Simulation summary

With PBEsol on HSE06 bands, we obtain for n-type conduction in sphalerite (zinc monosulfide) a carrier drift mobility (300 K) of 440 cm²/(V s), a 300 K thermoelectric weighted mobility (μW) of 40 cm²/(V s), a diffusion coefficient D at 300 K of 11 cm²/s, a τm(300 K) of 53 fs, a relative contribution of the acoustic branches to electrical resistivity (nearest 5%) of 0.00 and a conductivity effective mass at 300 K of 0.21 mₑ.

Calculations on holes in sellaite (magnesium difluoride) with PBEsol on HSE06 bands (remark: At their thermal speed the carriers would travel less than 0.5 nm between collisions, so transport in bands, which the calculation assumes, doesn't hold) yield a drift mobility μa along a at T = 300 K of 3.5 cm²/(V s) and a c-axis drift mobility (300 K) of 3.6 cm²/(V s).